Computed values

WNiRh (Amm2, No. 38) (superlattice, 1/1 stacking) was studied in r²SCAN, where its Ni–neighbour distance averaged over the 12 closest atoms equals 2.653 Å.